DFT results

* Ba4La2Cu6O13 (space group Fmmm): DFT (r2SCAN) 44 component of the elastic stiffness tensor in Voigt notation 36.8 GPa, 55 component of the elastic stiffness tensor in Voigt notation 33.5 GPa, 66 component of the elastic stiffness tensor in Voigt notation 75.8 GPa
* AuInSiTe4 (space group I-4), temperature: 900, bands: hse06, carriers: electrons, doping: 19: strained cells' stresses (r²SCAN) AMSET input longitudinal modulus 57 GPa